Simulation summary

cubic Ni4Ti3Sb4 (No. 215); GGA-PBE; total magnetic moment: 0.00 μB per formula unit
YMgIr2CuZn (Cm); r²SCAN; total spin moment per formula unit: 0.00 μB
Sr2ScCrAsO3 (P4/nmm); r²SCAN; magnetic moment: 0.00 μB/formula unit
GaF3 (C2/m); r²SCAN; net moment per formula unit: 0.00 μB
kagome-staircase nickel orthovanadate; RPBE; net magnetic moment: 2.00 μB/formula unit
CaCd4Cl10 (R-3m); r2SCAN+rVV10; total magnetic moment per formula unit: 0.00 μB
rhombohedral MnCo2N3 (No. 160); r²SCAN (remark: the magnetic order is undecided); magnetic moment per formula unit: 4.80 μB
tetragonal SnBeRu4Cr2 (No. 123); r²SCAN (remark: another spin order may be lower); magnetic moment: 2.53 μB/formula unit
Li3Mg2Ni2RuO8 (Cmm2); r2SCANh; total magnetic moment: 0.00 μB per formula unit
cubic Hf4H7 (No. 215); r²SCAN; total spin moment per formula unit: 0.00 μB
C2NS2 (P2/c); r2SCAN+D4; total magnetic moment: 0.00 μB/formula unit
tetragonal lithium iron arsenide (No. 129); GGA-PBE; total magnetic moment: 0.00 μB/formula unit
rhombohedral PdCo (No. 166); HSE06 (remark: doubtful: the cells may be in different spin or electronic states, so their differences needn't come from the stated change); magnetic moment: 2.29 μB per formula unit
tetragonal NiCo5Ta2Ti2 (No. 99); GGA-PBEsol (remark: another spin order may be lower); total magnetic moment per formula unit: 3.23 μB
double perovskite WCdSr2O6 (No. 14); r2SCAN+U; total spin moment per formula unit: 0.00 μB
cubic Ru2Sr2O7 (No. 227); r²SCAN; net magnetic moment: 0.17 μB/formula unit
rhombohedral Ni2Fe3Pd2 (No. 160); r2SCAN+rVV10 (remark: another spin order may be lower); total spin moment: 11.01 μB/formula unit
monoclinic Si4ON5H (No. 8); r2SCAN+rVV10; magnetic moment: 0.00 μB/formula unit
Ag3NbTe4 (P-43m); r²SCAN; net moment per formula unit: 0.00 μB
hexagonal Co3Ta2Ge (No. 194); r²SCAN; total magnetic moment: 0.00 μB/formula unit
trigonal boron monosulfide (No. 165); rev-vdW-DF2; total spin moment: 0.00 μB per formula unit
cubic Cr4Cu3LaO12 (No. 204); r²SCAN; net moment per formula unit: 0.00 μB
hexagonal Pr3Sr2As4Br (No. 194); r2SCAN+rVV10 (remark: 4f moments left out); total spin moment per formula unit: 0.00 μB
orthorhombic BeZnMgO3 (No. 33); r²SCAN; total spin moment: 0.00 μB/formula unit